First-principles data

PNO2F6 [C2/m], +2% biaxial strain in the (001) plane
functional: BLYP+D3(BJ)
strain energy: 1.855 meV atom⁻¹
mean in-plane normal stress in the tension-positive convention: 1.169 GPa

TeSe2 [C2/m], under uniaxial strain of +2% in the [001] direction
functional: r²SCAN+D3(BJ)
strain energy: 1.306 meV atom⁻¹
uniaxial tensile stress (negative in compression): 0.789 GPa

Rb2CaThO4 [P2/m], +3.6% equibiaxial strain in (010)
functional: optB86b-vdW
strain energy: 18.97 meV atom⁻¹
mean in-plane normal stress in the tension-positive convention: 4.503 GPa

Ga7P5Sb2 [R3m], (10-10) plane strained biaxially by +1.5%, remaining dimensions unchanged
functional: SevenNet-l3i5 (machine-learned potential)
strain energy: 4.605 meV atom⁻¹
mean in-plane normal stress in the tension-positive convention: 2.061 GPa